Computed values

formula; space group; method; CIE L*; CIELAB a*; b* (CIELAB color); chroma in the CIE L*a*b* colour space
Ni5PdP2; #71; r²SCAN; 76; 1; 1; 1
TiPtZn2; P21/m; r²SCAN; 78; 2; 10; 10
Sr2Ir4SnAs3; #115; r²SCAN; 74; 4; 5; 6
BaPt2Al; #59; r²SCAN; 78; 4; 5; 7
SrAg3Au8; R3m; r²SCAN; 80; 7; 5; 9
HgPtO2; R-3m; r²SCAN; 63; 4; 11; 12
CoAl6Ge2; #189; r²SCAN; 83; 0.00; -1; 1
BaPt2Sb2; P4/nmm; r²SCAN; 74; 3; 10; 10
MgPd2ZnGa; #11; r²SCAN; 80; 3; 8; 9
Ag4AuGa; #38; r²SCAN; 92; 0.00; 4; 4
Mg4IrZn; #140; r²SCAN; 84; 2; 9; 9
YNb6Sn6; #191; r²SCAN; 75; 2; 3; 4
LaNi2In3; #191; r²SCAN; 76; 2; 7; 7
AuSn5Se4; #139; r²SCAN+rVV10; 84; -2; 1; 3
Li2BaCd2Ge2; R-3m; r²SCAN; 71; 3; 2; 4
VMoIr2; P4/mmm; r²SCAN; 83; -2; 0.00; 2
Ba2ZnIn2; #12; r²SCAN; 76; -1; -2; 3
Hf2FeAu; P4/mmm; r²SCAN; 73; 1; -2; 3
TaAu3; #187; r²SCAN; 85; -1; 11; 11
Ca4MgAu5; #123; r²SCAN; 82; -2; 3; 4
KYCuSe3; #11; r²SCAN+rVV10; 43; 8; -11; 13
Y2IrAuAl4; Amm2; r²SCAN; 78; 1; 6; 6
Sc2NiPt3; Cmmm; r²SCAN; 79; -2; 1; 2
Sr2NiPd3Sb4; #115; r²SCAN; 71; 8; 12; 14
ScPd2Ga; P63/mmc; r²SCAN; 68; 7; -10; 12
Pd14GaSn; P4/mmm; r²SCAN; 84; 2; 4; 5
ScAuGa2; #123; r²SCAN; 81; 0.00; -3; 3
BaPtGe; #198; r²SCAN; 72; 0.00; -2; 2
MgPdPt; #6; r²SCAN; 82; 3; 6; 6
Ti4N3; #65; r²SCAN; 82; 0.00; 3; 3
YPdPt4; #216; r²SCAN; 84; -4; 2; 5
YPtSn3; #107; r²SCAN; 83; -1; 3; 3